Calculated properties

According to HISS, TiW2Ta3 [#35] has a D(E) averaged from about 0.2 eV below to about 0.2 eV above E_F of 0.751 states/eV per atom. According to r2SCAN meta-GGA, SrCu2In5 [Immm] has a worst-axis resistivity scaling figure of merit ρ_0 × λ of 23.2 ×10⁻¹⁶ Ω m².